First-principles data

PET-MAD-S 1.6 (machine-learned potential) run on NbZrC2 [#166] finished: cell volume (hexagonal axes) = 144.5 Å³, number of atoms in the cell = 12
r²SCAN+rVV10 run on RbScBr3 [P63/mmc] finished: unit cell volume (Z = 2) = 307.9 Å³
rev-vdW-DF2 run on Sc2Se [#164] finished: unit cell volume = 200.0 Å³, number of formula units Z = 3, volume per atom = 22.23 Å³
rev-vdW-DF2 run on NbMoN2 [#123] finished: unit cell volume (Z = 1) = 42.05 Å³, volume per atom = 10.51 Å³
r2SCAN run on Zr5AlSb3 [P63/mcm] finished: unit cell volume = 382.5 Å³, number of atoms in the cell = 18, volume per atom = 21.25 Å³
r2SCAN run on TiNa2O3 [#36] finished: conventional cell volume (Z = 4) = 345.8 Å³, volume per atom = 14.41 Å³
PET-MAD-S 1.6 (machine-learned potential) run on HfSi4C5 [#156] finished: unit cell volume = 114.3 Å³, number of formula units Z = 1
PBE run on Cu13Sr4 [#166] finished: conventional cell volume (hexagonal axes, Z = 3) = 1060 Å³
r²SCAN+U run on NpInK2Br6 [#14] finished: unit cell volume = 745.6 Å³, number of atoms in the cell = 20
LDA+SOC run on ordered PbS0.2Se0.4Te0.4 [#107] finished: unit cell volume = 580.7 Å³, number of atoms in the cell = 20
EAM (force field) run on CuAg2Co [#123] finished: cell volume V = 58.32 Å³, number of formula units Z = 1
PBEsol run on CsCl-type AgY finished: cell volume V = 45.91 Å³, number of atoms in the cell = 2
r2SCAN run on CuSrKF6 [#149] finished: volume of the unit cell = 143.5 Å³, number of formula units Z = 1, volume per atom = 15.95 Å³
r2SCAN run on Ti6O [#163] finished: conventional cell volume = 213.1 Å³, number of atoms in the cell = 14
r2SCAN run on Nb4Cu3O12 [#204] finished: unit cell volume (Z = 2) = 430.5 Å³, volume per atom = 11.33 Å³
MACE-MPA-0 (a learned potential that was trained on PBE), at its own relaxed structure and not DFT's run on LaB4 [#127] finished: unit cell volume (20 atoms) = 224.4 Å³, volume per atom = 11.22 Å³
r2SCAN run on beta-tridymite-type BeF2 finished: unit cell volume (12 atoms) = 180.8 Å³
r2SCAN run on U2NBiSe2 [#115] finished: volume of the conventional unit cell (Z = 1) = 136.9 Å³
PBEsol run on AuSbTe2 [#160] finished: conventional cell volume (hexagonal axes) = 316.6 Å³, number of atoms in the cell = 12
r2SCAN run on TaZrGe2 [#123] finished: cell volume (Z = 1) = 76.06 Å³
PBEsol run on CuNiTi [#107] finished: unit cell volume (Z = 2) = 74.68 Å³, volume per atom = 12.45 Å³
r2SCAN run on WCo3Al2 [P4/mmm] finished: volume of the unit cell (6 atoms) = 70.32 Å³
BEEF-vdW run on ZrK2As2 [#164] finished: unit cell volume (5 atoms) = 172.7 Å³
r²SCAN+rVV10 run on Hg3AsS4Cl [#160] finished: unit cell volume (hexagonal axes, Z = 3) = 709.6 Å³
PBEsol run on Bi2CdSrRb2 [#115] finished: unit cell volume (6 atoms) = 237.6 Å³
r2SCAN run on BaKTeBr [#160] finished: unit cell volume (hexagonal axes, 24 atoms) = 993.4 Å³
r2SCAN run on AlGaNi4Hf2 [#164] finished: unit cell volume = 113.3 Å³, number of formula units Z = 1
HSE06 run on Sn2AlCuP4 [#121] finished: conventional cell volume (16 atoms) = 352.8 Å³
WC run on CuNaH2S2 [#49] (remark: doubtful: it relaxed to a cell whose proportions differ from the given one's by over 8%) finished: unit cell volume (Z = 2) = 186.3 Å³
vdW-DF-cx run on AlNaSi [#129] finished: cell volume V (6 atoms) = 125.6 Å³
PET-OMat-S+D3(BJ) (machine-learned potential) run on InGa3Te2Se2 [P3m1] finished: volume of the conventional unit cell = 227.1 Å³, number of formula units Z = 1
SevenNet-0 (machine-learned potential) run on BaPdMnGa [R3m] finished: volume of the conventional unit cell (hexagonal axes) = 299.8 Å³, number of formula units Z = 3, volume per atom = 24.98 Å³